With r2SCAN+U, we obtain for monoclinic Ba2CaCr2F14 [P2/c] a ⟨V_Bader⟩(Ba) of 23.6 Å3, a ⟨V_Bader⟩(Ca) of 12.9 Å3, a ⟨V_Bader⟩(Cr) of 6.4 Å3 and a ⟨V_Bader⟩(F) of 14.6 Å3.